Calculated properties

* Si, As at a substitutional site: r2SCAN with HSE06 band edges (remark: further charges may be stable) (1+/0) thermodynamic transition level above the valence band edge 1.12 eV, donor ionization energy (1+/0) 0.03 eV [experimental value: Si (Fd-3m): defect level below the conduction band 0.05 eV (for As, donor, substitutional), defect level below the conduction band 0.05 eV (for As, 298 K, donor)]
* Ba3Hf2O7 (I4/mmm), Ba vacancy, site 4e at 0 0 0.19: r2SCAN with HSE06 band edges (1-/2-) thermodynamic transition level above the valence band edge 1.05 eV, (1-/2-) thermodynamic transition level below the conduction band edge 4.14 eV
* GeSi₂O₆ (C2/c), O vacancy, at (0.11, 0.12, 0.55), Wyckoff 8f: DD-RSH-CAM (remark: further charges may be stable) (2+/0) thermodynamic transition level above the valence band edge 4.33 eV, (2+/0) thermodynamic transition level below the conduction band edge 5.50 eV
* hexagonal La2O3 (P-3m1), Hf on La's site next to interstitial O: PBE0 (2+/1+) thermodynamic transition level above the valence band edge 0.91 eV, (1+/1-) thermodynamic transition level above the valence band edge 2.29 eV
* MgNa₆S₄ (P6₃mc), interstitial H atom: DD-RSH-CAM (1+/1-) thermodynamic transition level above the valence band edge 3.13 eV, (1+/1-) thermodynamic transition level below the conduction band edge 1.72 eV
* AuK₂P (Cmcm), Tm-on-Au substitution: r2SCAN+rVV10 with HSE06 band edges (remark: 4f levels left out) (2+/1+) thermodynamic transition level above the valence band edge 0.14 eV, (2+/1+) thermodynamic transition level below the conduction band edge 1.34 eV, (1+/0) thermodynamic transition level above the valence band edge 0.84 eV, donor ionization energy (1+/0) 0.65 eV
* Li₈N₂Te (I4₁md), interstitial H atom: r2SCAN with HSE06 band edges (remark: further charges may be stable) (1+/1-) thermodynamic transition level above the valence band edge 2.36 eV, (1+/1-) thermodynamic transition level below the conduction band edge 1.03 eV
* alpha-ZrI₂ (P2₁/m), Te-on-I substitution, Wyckoff 2e, x = 0.95, y = 0.25, z = 0.65: r2SCAN+rVV10 with HSE06 band edges acceptor ionization energy (0/1-) 0.48 eV, (0/1-) thermodynamic transition level below the conduction band edge 0.17 eV
* corundum (Al₂O₃), Si-on-Al substitution next to a Si-on-Al substitution: PBE0 (2+/2-) thermodynamic transition level above the valence band edge 6.81 eV
* CaMg2Bi2 (P-3m1), Fe on Mg's site: r2SCAN+rVV10 with HSE06 band edges (1+/0) thermodynamic transition level above the valence band edge 0.00 eV, donor ionization energy (1+/0) 1.12 eV, acceptor ionization energy (0/1-) 0.59 eV, (0/1-) thermodynamic transition level below the conduction band edge 0.53 eV
* Sn₄Zn₃BaO₁₂ (Im3̄), Sn vacancy: HSE (remark: further charges may be stable) (0/4-) thermodynamic transition level above the valence band edge 1.83 eV, (0/4-) thermodynamic transition level below the conduction band edge 1.12 eV
* CaZn(CO3)2 (R-3), Zn vacancy: HSE (remark: further charges may be stable) (1-/2-) thermodynamic transition level above the valence band edge 1.14 eV, (1-/2-) thermodynamic transition level below the conduction band edge 5.04 eV